When monoclinic TlNa<sub>2</sub>CsI<sub>4</sub> (P2/m, No. 10) is calculated with r2SCAN shifted to the HSE06 gap with spin–orbit coupling, the refractive index at 589 nm (at 5° from a) is 2.03, the refractive index at 589 nm (along b) is 2.04 and the refractive index at 589 nm (nearly perpendicular to the ab plane) is 2.12.

We ran r2SCAN+U+rVV10 shifted to the HSE06 gap on TiOCl (Pmmn) and found that its refractive index at 589 nm (along a) is 2.05, its refractive index at 589 nm (along b) is 2.06 and its refractive index at 589 nm (along c) is 1.97.